r2SCAN and r2SCAN+rVV10 predicts that Au3 Bi4 Y3 [I-43d, no. 220] has a highest infrared-active longitudinal optical mode frequency of 151 cm⁻¹.
r²SCAN predicts that Li3SbS3 [Pna21] has a highest infrared-active longitudinal optical mode frequency of 446 cm⁻¹.
r2SCAN+U and HSE06 predicts that ZnCrP2O7 [P-1] has a highest infrared-active longitudinal optical mode frequency of 1257 cm⁻¹.
r²SCAN gives Ruddlesden–Popper Na2La2Ti3O10 a highest infrared-active longitudinal optical mode frequency of 922 cm⁻¹.
r²SCAN predicts that F6 K1 Nb1 [P4_2/mcm, no. 132] (remark: has imaginary modes) has a highest infrared-active longitudinal optical mode frequency of 696 cm⁻¹.
r2SCAN+U and HSE06 gives Al2 Fe1 O8 Te1 [Cmmm, no. 65] a highest infrared-active longitudinal optical mode frequency of 875 cm⁻¹.
r2SCAN and r2SCAN+rVV10 predicts that sulvanite-type Cu3VTe4 has a highest infrared-active longitudinal optical mode frequency of 295 cm⁻¹.
r2SCAN+U and HSE06 predicts that Fe4 Mn3 O24 V6 [P-1, no. 2] has a highest infrared-active longitudinal optical mode frequency of 1011 cm⁻¹.
r2SCAN and r2SCAN+rVV10 gives Ag1 Se1 Sr1 Te2 Y1 [Cmcm, no. 63] a highest infrared-active longitudinal optical mode frequency of 197 cm⁻¹.
PBEsol+U gives Sr2LaRhO6 [P21/c] a highest infrared-active longitudinal optical mode frequency of 614 cm⁻¹.
r2SCAN+U+rVV10 and HSE06 predicts that Ni(N2H5)2(SO4)2 [P-1] has a highest infrared-active longitudinal optical mode frequency of 3466 cm⁻¹.
r²SCAN gives half-Heusler NbFeSb a highest infrared-active longitudinal optical mode frequency of 358 cm⁻¹.
r²SCAN gives B2 In1 O6 Y1 [R-3, no. 148] a highest infrared-active longitudinal optical mode frequency of 1379 cm⁻¹.
r2SCAN and r2SCAN+rVV10 gives ordered SrTe0.75Se0.25 [P2/c, no. 13] a highest infrared-active longitudinal optical mode frequency of 178 cm⁻¹.
r²SCAN gives Ga1 La3 O6 [Cmc2_1, no. 36] a highest infrared-active longitudinal optical mode frequency of 644 cm⁻¹.
r²SCAN predicts that P1 Zn1 [Pbca, no. 61] has a highest infrared-active longitudinal optical mode frequency of 329 cm⁻¹.
r²SCAN gives Ga6 O14 Sr5 [P2_1/c, no. 14] a highest infrared-active longitudinal optical mode frequency of 766 cm⁻¹.
r²SCAN predicts that Ag1 Bi1 Mo4 O14 [I4, no. 79] (remark: has imaginary modes) has a highest infrared-active longitudinal optical mode frequency of 988 cm⁻¹.